Simulation summary

DFT-r2SCAN run on cubic Rh2HfSn in Fm-3m finished: Fermi-level density of states g(EF) in the presence of SOC = 0.74 per eV per atom
DFT-r2SCAN run on rhombohedral Na3PtRh3O8 in R-3m finished: electron effective mass mn* (density of states) = 3.6 m_0, conduction-band effective DOS at 300 K = 1.7e+20 cm⁻³, energy separation between the two lowest conduction bands = 0.08 eV, mh = 7.4 m_0, mh* (DOS) = 16 m_0, valence-band effective DOS at 300 K = 1.7e+21 cm⁻³
r2SCAN+rVV10 run on orthorhombic NaMnPaSe4 in Imma finished: mean energy of the filled selenium 4p states measured from the valence band edge = -2.40 eV
r2SCAN+rVV10 run on SrTb2Se4 in Pnma (remark: 4f levels left out) finished: theoretical electronic band gap = 1.71 eV
DFT-r2SCAN run on SrMg2ZnF8 in Cmmm finished: energy above the ground-state hull = 92 meV per atom, cohesive energy per atom = 4.68 eV atom⁻¹, density = 3.78 g/cm³
DFT-r2SCAN run on monoclinic Hf2Zr2Co2In5 in P2/m finished: elastic constant C46 = 2.0 GPa
PBE0 run on HfZrO4 in Pc, Al–Mg complex (AlZr–MgHf), ordered alloy (remark: Al_Zr–Mg_Hf can rearrange into a lower defect) finished: metastable (2-/3-) defect level above the top of the valence band = 1.89 eV
r2SCAN+U run on La3Ni2O7 in Cmcm, at 300 K finished: κL along a in a single 100 nm grain = 1.4 W/m·K, b-axis κph within one 100 nm crystallite = 1.9 W/m·K, c-axis lattice thermal conductivity of a single 100 nm grain = 2.3 W/m·K